We ran r2SCAN on Pb3P4O13 (P-1) (at a temperature of 300 K) and found that its lattice contribution to the thermal conductivity is 0.83 W/(m K), its isotope-pure lattice thermal conductivity (LTC) is 0.83 W/(m K), its lattice thermal conductivity of a polycrystal with 100 nm grains is 0.78 W/(m K), its thermal diffusivity of the lattice is 0.41 mm²/s, its heat capacity at constant volume (C_v) is 2.03 MJ/(m³ K) and its heat-capacity-weighted anharmonic phonon linewidth as a percentage of frequency is 5.7.
When samarium oxysulfide (P-3m1) (at a temperature of 600 K) is calculated with r2SCAN, the lattice thermal conductivity along the a axis is 7.6 W/(m K), the κ_L,b is 7.6 W/(m K) and the c-axis phonon thermal conductivity k_ph is 5.3 W/(m K).
When YO2 (P-1) (at 300 K) is calculated with r2SCAN, the lattice contribution to the thermal conductivity is 5.9 W/(m K), the isotope-pure lattice thermal conductivity (LTC) is 5.9 W/(m K), the lattice thermal conductivity of a polycrystal with 100 nm grains is 4.1 W/(m K), the thermal diffusivity of the lattice is 2.4 mm²/s, the heat capacity at constant volume (C_v) is 2.46 MJ/(m³ K) and the heat-capacity-weighted anharmonic phonon linewidth as a percentage of frequency is 3.6.
We ran r2SCAN on zinc diselenite (Pbcn) (at a temperature of 300 K) and found that its lattice thermal conductivity along the a axis is 2.3 W/(m K), its κ_L,b is 1.6 W/(m K) and its c-axis phonon thermal conductivity k_ph is 2.1 W/(m K).